First-principles data

crystal & space group & functional & result \\
\hline
BaIrO3 (barium iridium oxide) & Pm-3m & r2SCANh & volume of the conventional unit cell (5 atoms) 64.70 Å³ \\
Sr3MoS6 (strontium molybdenum sulfide) & P2_1/c & PET-MAD-S 1.6 (machine-learned potential) & volume of the conventional unit cell (20 atoms) 501.1 Å³; volume per atom 25.06 Å³ \\